Ra2HgSn (Fm-3m)
functional: DFT (r2SCAN)
energy above hull: 0.0 meV/atom
cohesive energy: 2.30 eV/atom
density: 7.84 g/cm³
formation energy with spin-orbit coupling: -0.646 eV/atom

CuAuSe3 (Pnma)
functional: DFT (r2SCAN)
bulk modulus: 39 GPa

Rb3Co2PaO6 (C2/m)
functional: r²SCAN+U
energy above hull: 101 meV/atom
density: 6.39 g/cm³
formation energy with spin-orbit coupling: -2.119 eV/atom

B3N2As (P3m1)
functional: MACE-MPA-0 (machine-learned potential)
formation energy: -0.2 eV/atom

Ga2AlBP4 (P3m1), -1.5% isotropic strain within the (10-10) plane
functional: hybrid DFT (HSE06)
lowest optical phonon at the zone centre (negative if imaginary): 69.42 cm⁻¹

MnGa2Br6Cl2 (C2/m)
functional: r²SCAN+U+rVV10 shifted to the HSE06 gap
onset of direct absorption at 1 per μm: 4.61 eV
calculated onset above band gap: 0.50 eV
onset of direct absorption at 10 per μm: 5.26 eV
direct absorption at 589 nm: 0.00 per μm
efficiency of an ideal solar cell 0.5 μm thick by direct absorption: 0.0 %

ScNbSe2 (P6_3/mmc)
functional: DFT (r2SCAN)
formation energy: -1.2 eV/atom

ordered EuSe0.5S1.5 (Imm2)
functional: DFT (r2SCAN)
remark: doubtful: it includes the strain energy of another functional's geometry
formation energy: -1.6 eV/atom